{"compound": "Nb2AsP", "space_group": "Pc", "system": "(010) surface, 9.6 Å film", "method": "DFT (PBEsol)", "surface formation energy [J m⁻²]": 2.2}
{"compound": "antiperovskite Mn3RhN", "method": "r2SCAN meta-GGA", "maximum local moment m_max [μB]": 3.17, "Js [T]": 0.00, "abs(P(EF)) [%]": 0.0, "lowest energy among non-FM spin configurations, referenced to FM [meV per magnetic atom]": -193}
{"compound": "FeRuTa2O8", "space_group": "Imm2", "method": "r²SCAN+U", "ρ [g/cm3]": 7.97, "E_hull (compound itself excluded from the hull) [meV per atom]": 47}
{"compound": "LiMn2(PO4)2", "space_group": "P1, No. 1", "method": "r²SCAN+U", "ρ [g/cm3]": 3.65}
{"compound": "PtSnSe", "space_group": "Pca21, No. 29", "method": "DFT (PBE)", "V/N [Å3/atom]": 21}
{"compound": "Ni2TiAl", "space_group": "Fm-3m", "method": "PBEsol, Reuss's bound at 300 K", "PBEsol-calculated K_Reuss at room temperature [GPa]": 173}
{"compound": "La4SbP3", "space_group": "Pm-3m", "method": "DFT (PBEsol)", "isotropic shear modulus μ (Hill approximation) [GPa]": 41.11, "E_Hill [GPa]": 103.3, "maximum phonon frequency at Γ (simulation cell) [1/cm]": 192.0, "LaP–LaSb mixing energy (Fm-3m endmembers as reference) [meV per atom]": 74.16, "VRH Poisson's ratio": 0.257, "longitudinal sound speed in the polycrystalline material [km/s]": 4.730}
{"compound": "ilmenite-type NaMgCl3", "method": "HSE06 hybrid DFT", "calculated band-gap energy [eV]": 6.8}
{"compound": "B2 IrAl", "space_group": "Pm-3m, No. 221", "method": "DFT (PBEsol)", "a-axis lattice constant [Å]": 2.991, "ρ [g/cm3]": 13.61, "⟨dNN⟩ [Å]": 2.590, "average distance from Ir to its 8 nearest neighbors [Å]": 2.590, "observed": "a = 2.987 Å (B2, Ir-rich, nominal 49 at.% Al, powder metallurgy alloy, XRD), density 13.709 g/cm³ (X-ray)"}
{"compound": "YSc2Ge", "space_group": "I-4, No. 82", "method": "r2SCAN meta-GGA", "ρ [g/cm3]": 4.34, "E_hull (compound itself excluded from the hull) [meV per atom]": 101, "energy of cohesion [eV atom⁻¹]": 4.55, "electronic DOS g(EF) [per eV per atom]": 0.70}
{"compound": "GaP, doped with 10^18.85 cm⁻³ Be, grown at 480 °C with anion share 0.45", "method": "VASP (PBEsol)", "log10 of the hole concentration in cm⁻³": 18.85, "log₁₀ of the concentration of compensating charges in cm⁻³": 12.72, "log₁₀ of the solubility C_sol in cm⁻³": 19.48, "supersaturation of the dopant [eV]": -0.193}
{"compound": "Sb4S3SeTe2", "space_group": "Pm", "system": "sheet, 1 layer", "method": "PET-OMat-S+D3(BJ) (machine-learned potential)", "cleaving energy [J m⁻²]": 0.3}